Computed values

Crystal, Symmetry, Theory, Static relative permittivity εr screening a point charge
NaO2Y, C2/m, r²SCAN, 15.9